DFT results

FeVO3 in No. 14, start: HSE06
functional: spin-polarised G0W0 from HSE06 (with r²SCAN+U's spin-orbit coupling added)
SOC-corrected G₀W₀ bandgap (HSE06 starting point): 1.67 eV
exchange splitting of the conduction band minimum from G0W0 on top of HSE06 including spin-orbit coupling: 1.78 eV
offset of the lowest unoccupied d level above the conduction band edge from HSE06-based G₀W₀ including spin-orbit coupling: 0.00 eV